With vdW-DF2, we obtain for CdGeN2 in R3m a unit cell volume (hexagonal axes, Z = 3) of 183.2 Å³ and a volume per atom of 15.27 Å³.

With MACE-MPA-0 (machine-learned potential), we obtain for PdNi4 in R-3m a volume of the conventional unit cell (hexagonal axes, 15 atoms) of 179.7 Å³.

Calculations on InTlNa<sub>2</sub>F<sub>6</sub> in R3 with r2SCAN meta-GGA yield a volume of the unit cell (hexagonal axes) of 476.9 Å³ and a number of formula units Z of 3.

With r2SCAN meta-GGA, we obtain for L21 SnCuRh<sub>2</sub> a unit-cell volume of 233.0 Å³, a number of atoms in the cell of 16 and a volume per atom of 14.56 Å³.

Calculations on Al<sub>12</sub>Zr<sub>3</sub>Hf in Amm2 with GGA-PBE (remark: doubtful: it relaxed to a cell whose proportions differ from the given one's by over 8%) yield a volume of the unit cell (32 atoms) of 556.7 Å³.

Calculations on CuInTe2 in Cm with GGA-PBEsol yield a cell volume V of 235.5 Å³ and a number of formula units Z of 2.

With GGA-PBEsol, we obtain for Zn4SSe2Te in R3m a conventional cell volume (hexagonal axes) of 549.0 Å³, a number of atoms in the cell of 24 and a volume per atom of 22.88 Å³.

With HSE12s, we obtain for VTaTiC<sub>2</sub> in C2 a cell volume (Z = 2) of 117.7 Å³.